Calculations on the yttrium germanide Y2Ge (space group Cmcm, #63) (spin-orbit: if heavy) with phonons alone in r2SCAN, at 300 K yield a resistivity due to electron-phonon scattering at room temperature of 62.38 micro-ohm cm and a r2SCAN electron mean free path at room temperature, including any spin-orbit correction of 10.7 nm.